Calculated properties

| compound | space group | functional | remark | result |
|---|---|---|---|---|
| CdHg₃Te₄ (cadmium mercury telluride) | I4̄2m | PET-MAD-S 1.6 (machine-learned potential) | - | cell volume 567.2 Å³; number of formula units Z 2; volume per atom 35.45 Å³ |
| zinc-blende beryllium sulphide | - | DFT (LDA) | - | cell volume 110.9 Å³; number of atoms in the cell 8; volume per atom 13.86 Å³ |
| Si₅Ge₃ | P4̄3m | GFN1-xTB (tight binding) | - | cell volume 182.7 Å³; number of formula units Z 1 |
| WPd4 | I4/m | SevenNet-l3i5 (machine-learned potential) | - | cell volume 151.8 Å³; number of formula units Z 2; volume per atom 15.18 Å³ |
| CaLaIn₄ intermetallic | Imm2 | DFT-r2SCAN | - | cell volume 335.1 Å³; number of atoms in the cell 12 |
| Y₅Ge₃ (yttrium germanide) | P6₃/mcm | DFT-PBEsol | - | cell volume 388.5 Å³; number of atoms in the cell 16 |
| Ga₄In₂P₃As₃ | Cm | DFT-PBE | - | cell volume 582.8 Å³; number of atoms in the cell 24; volume per atom 24.28 Å³ |
| VWGeSi₃ | Cm | PET-OMAD-S (machine-learned potential) | - | cell volume (12 atoms) 160.4 Å³; volume per atom 13.36 Å³ |
| La3Cr2N6 | I4/mmm | DFT-r2SCAN | doubtful | cell volume 297.4 Å³; number of atoms in the cell 22 |
| CaPb₂MgO₆ (calcium lead magnesium oxide) | R3 | DFT-r2SCAN | - | cell volume (hexagonal axes, 30 atoms) 396.6 Å³ |
| Ca₂IrO₄ (calcium iridium oxide) | Pbam | DFT-r2SCAN | - | cell volume (14 atoms) 173.9 Å³ |
| TiPdNiSi | F-43m | DFT-PBEsol | - | cell volume 210.0 Å³; number of formula units Z 4 |
| Al₄P₃As | P4̄m2 | DFT-PBE | - | cell volume 172.5 Å³; number of atoms in the cell 8; volume per atom 21.56 Å³ |
| MgCdY6In4 | P4/mmm | HSE12 | - | cell volume 317.0 Å³; number of formula units Z 1 |
| SnGe₃O₆ | R3 | SCAN+rVV10 | - | cell volume (hexagonal axes) 422.0 Å³; number of atoms in the cell 30 |
| BaSiOTeSe | P2₁2₁2₁ | HSE06+D3 | - | cell volume (20 atoms) 517.4 Å³ |
| WPtAu | P4/nmm | DFT-PBEsol | - | cell volume (6 atoms) 95.26 Å³ |
| BaZnCO₃F₂ | P6₃/m | r²SCAN+rVV10 | - | cell volume 195.8 Å³; number of formula units Z 2 |
| Ca₂CuOsO₆ (calcium copper osmium oxide) | P1̄ | r²SCAN+U | - | cell volume (20 atoms) 231.2 Å³; volume per atom 11.56 Å³ |
| B1 cadmium(II) telluride | - | DFT (LDA) | - | cell volume (Z = 4) 207.1 Å³ |
| WCo2Ag | P4/mmm | DFT-PBEsol | - | cell volume 51.22 Å³; number of atoms in the cell 4; volume per atom 12.81 Å³ |
| TaTi₃Zn₂Si₂ (tantalum titanium zinc silicide) | Cmcm | PET-MAD-S 1.6 (machine-learned potential) | - | cell volume (32 atoms) 476.7 Å³ |
| rutile niobium(IV) oxide | - | DFT-r2SCAN | - | cell volume 70.66 Å³; number of atoms in the cell 6; volume per atom 11.78 Å³ |
| Ca₇As₃ (calcium arsenide) | P6₃mc | DFT-PBE | - | cell volume (20 atoms) 599.8 Å³ |